Computed values

Calculations on K₂CdTiO₄ (space group I4̄) with vdW-DF3-opt2 yield a unit cell volume (16 atoms) of 276.1 Å³.

With r²SCAN, we obtain for Ni₆InSn (space group P6̄m2) a unit cell volume (Z = 1) of 100.6 Å³ and a volume per atom of 12.57 Å³.

With rVV10, we obtain for C₅H₅ClIN (space group P2₁/m) a unit cell volume of 360.3 Å³ and a number of atoms in the cell of 26.

With HSE06, we obtain for InGa2BP4 (space group R3m) a unit cell volume (hexagonal axes) of 465.5 Å³ and a number of formula units Z of 3.